DFT results

Calculations on NbW7 in P4/mmm with r²SCAN yield a unit cell volume (8 atoms) of 128.9 Å³ and a volume per atom of 16.11 Å³.

With r²SCAN, we obtain for CuFeCoSn2 in #51 (remark: doubtful) a unit cell volume of 159.2 Å³ and a number of atoms in the cell of 10.

With PBE+D3(BJ), we obtain for Bi2O2BrCl in #74 a unit cell volume of 477.0 Å³ and a number of formula units Z of 4.

With PBEsol, we obtain for Hf2O in P42/mnm a unit cell volume of 90.76 Å³ and a number of formula units Z of 2.

Calculations on B11 TiAg in P4/nmm with revPBE yield a unit cell volume of 71.76 Å³ and a number of atoms in the cell of 4.

With r²SCAN, we obtain for Sr2VO4I in #57 a unit cell volume (32 atoms) of 589.8 Å³.

With r2SCAN+D3(BJ)-ATM, we obtain for SbI3Cl5F3 in P1 a unit cell volume of 364.0 Å³ and a number of atoms in the cell of 12.

With HSE06, we obtain for PtRhCu6 in #123 a unit cell volume (Z = 1) of 101.2 Å³.